Computed values

[r2SCAN] rubidium hydroxide (No. 36) (remark: signs depend on the cell's orientation): ions' part of the Pockels coefficient (r23) = 1.55 pm/V, ions' part of the Pockels coefficient (r13) = 1.32 pm/V, ions' part of the Pockels coefficient (r42) = 0.42 pm/V, ions' part of the Pockels coefficient (r33) = 0.10 pm/V, ions' part of the Pockels coefficient (r51) = -0.53 pm/V
[r2SCAN] Li2ZnGeS4 (No. 7) (remark: signs depend on the cell's orientation): ions' part of the Pockels coefficient (r11) = -0.28 pm/V, ions' part of the Pockels coefficient (r21) = 0.08 pm/V, ions' part of the Pockels coefficient (r62) = 0.08 pm/V, ions' part of the Pockels coefficient (r53) = -0.02 pm/V, ions' part of the Pockels coefficient (r31) = 0.06 pm/V, ions' part of the Pockels coefficient (r13) = -0.26 pm/V
[r2SCAN] Ga2GeO4 (No. 40) (remark: signs depend on the cell's orientation): ions' part of the Pockels coefficient (r51) = 3.62 pm/V, ions' part of the Pockels coefficient (r33) = 1.80 pm/V, ions' part of the Pockels coefficient (r13) = 1.55 pm/V, ions' part of the Pockels coefficient (r23) = 1.60 pm/V, ions' part of the Pockels coefficient (r42) = 1.20 pm/V
[r2SCAN] CaSc2ZrO6 (R3) (remark: signs depend on the cell's orientation): ions' part of the Pockels coefficient (r33) = 1.75 pm/V, ions' part of the Pockels coefficient (r11) = -1.77 pm/V, ions' part of the Pockels coefficient (r51) = -1.13 pm/V, ions' part of the Pockels coefficient (r22) = -0.67 pm/V, ions' part of the Pockels coefficient (r13) = -0.14 pm/V, ions' part of the Pockels coefficient (r41) = -0.29 pm/V
[r2SCAN] Zn2MoO4(TeO3) (No. 4) (remark: signs depend on the cell's orientation): ions' part of the Pockels coefficient (r32) = 2.88 pm/V, ions' part of the Pockels coefficient (r43) = 1.47 pm/V, ions' part of the Pockels coefficient (r52) = 1.73 pm/V, ions' part of the Pockels coefficient (r41) = 1.46 pm/V, ions' part of the Pockels coefficient (r12) = 0.90 pm/V, ions' part of the Pockels coefficient (r63) = 0.92 pm/V
[r²SCAN and r²SCAN+rVV10] ordered AlSb0.25As0.75 (No. 215) (remark: signs depend on the cell's orientation): ions' part of the Pockels coefficient (r41) = -0.71 pm/V
[r2SCAN] Zn3ScGaO6 (R3m) (remark: signs depend on the cell's orientation): ions' part of the Pockels coefficient (r51) = -0.02 pm/V, ions' part of the Pockels coefficient (r13) = -0.02 pm/V, ions' part of the Pockels coefficient (r33) = -0.09 pm/V, ions' part of the Pockels coefficient (r22) = -0.19 pm/V
[r²SCAN and r²SCAN+rVV10] Mg3Ga2Se6 (R3) (remark: signs depend on the cell's orientation): ions' part of the Pockels coefficient (r11) = -0.28 pm/V, ions' part of the Pockels coefficient (r33) = 0.05 pm/V, ions' part of the Pockels coefficient (r51) = 0.00 pm/V, ions' part of the Pockels coefficient (r13) = -0.12 pm/V, ions' part of the Pockels coefficient (r41) = 0.15 pm/V, ions' part of the Pockels coefficient (r22) = -0.12 pm/V
[r²SCAN and r²SCAN+rVV10] SrCaSeS (R3m) (remark: signs depend on the cell's orientation): ions' part of the Pockels coefficient (r33) = 0.21 pm/V, ions' part of the Pockels coefficient (r22) = 0.04 pm/V, ions' part of the Pockels coefficient (r13) = 0.06 pm/V, ions' part of the Pockels coefficient (r51) = 0.05 pm/V
[r²SCAN and r²SCAN+rVV10] Rb2Te2 (No. 189) (remark: signs depend on the cell's orientation): ions' part of the Pockels coefficient (r11) = -0.17 pm/V
[r2SCAN] Sr2Sn3O8 (No. 186) (remark: signs depend on the cell's orientation): ions' part of the Pockels coefficient (r33) = 1.10 pm/V, ions' part of the Pockels coefficient (r51) = -0.15 pm/V, ions' part of the Pockels coefficient (r13) = -0.06 pm/V
[r2SCAN] Zn3Se2S (No. 9) (remark: signs depend on the cell's orientation): ions' part of the Pockels coefficient (r33) = 0.36 pm/V, ions' part of the Pockels coefficient (r11) = -0.26 pm/V, ions' part of the Pockels coefficient (r62) = 0.25 pm/V, ions' part of the Pockels coefficient (r21) = 0.25 pm/V, ions' part of the Pockels coefficient (r42) = -0.19 pm/V, ions' part of the Pockels coefficient (r51) = -0.18 pm/V